DFT results

Within DFT (PBE), Bi1 I4 Na1 O12 [P1, #1] is found to have a conventional cell volume of 311.6 Å³ and a number of atoms in the cell of 18.
Within DFT (PBEsol), Ag1 Au1 Ce1 Ga2 [P4/nmm, #129] is found to have a conventional cell volume of 197.8 Å³ and a number of atoms in the cell of 10.
Within SevenNet-0 (machine-learned potential), HgBe4Se2Te3 [R3m] is found to have a conventional cell volume (hexagonal axes) of 682.2 Å³, a number of atoms in the cell of 30 and a volume per atom of 22.74 Å³.
F1 H1 Hg1 [P4/nmm, #129] was studied in GAM, where its conventional cell volume equals 82.54 Å³, its number of formula units Z equals 2 and its volume per atom equals 13.76 Å³.
GeH4 [P212121] was studied in r²SCAN+rVV10, where its conventional cell volume equals 251.8 Å³, its number of atoms in the cell equals 20 and its volume per atom equals 12.59 Å³.
F1 Mg1 P1 Sr1 [R-3m, #166] was studied in DFT (r2SCAN), where its conventional cell volume (hexagonal axes) equals 495.1 Å³, its number of atoms in the cell equals 24 and its volume per atom equals 20.63 Å³.
Cl1 Li1 O2 [Cmcm, #63] was studied in DFT (PBEsol), where its conventional cell volume equals 221.6 Å³ and its number of formula units Z equals 4.
Within DFT (PBEsol), Cu1 Ni1 Pt1 [P3m1, #156] is found to have a conventional cell volume (3 atoms) of 37.66 Å³.
Within DFT (PBEsol), Th [Fm-3m] is found to have a conventional cell volume of 120.7 Å³ and a number of atoms in the cell of 4.
Within DFT (PBE), Al2 As2 In3 P3 [Cm, #8] is found to have a conventional cell volume of 502.9 Å³ and a number of atoms in the cell of 20.
Al1 As2 Ga1 [P3m1, #156] was studied in DFT (r2SCAN), where its conventional cell volume equals 91.29 Å³ and its number of atoms in the cell equals 4.
Within DFT (r2SCAN), Pt7 Sn3 [C2/m, #12] is found to have a conventional cell volume (20 atoms) of 338.8 Å³.
Ag1 O2 Pd1 [R-3m, #166] was studied in TM, where its conventional cell volume (hexagonal axes) equals 160.2 Å³ and its number of atoms in the cell equals 12.
Al1 B4 Fe2 [Immm, #71] was studied in DFT (r2SCAN), where its conventional cell volume (14 atoms) equals 114.1 Å³.
Within hybrid DFT (HSE06), Hf1 Mn1 Si2 V1 [C2/m, #12] (remark: doubtful) is found to have a conventional cell volume of 302.4 Å³ and a number of formula units Z of 4.
Within DFT (r2SCAN), Ac1 H6 Mn2 [P6/mmm, #191] is found to have a conventional cell volume of 90.18 Å³ and a number of atoms in the cell of 9.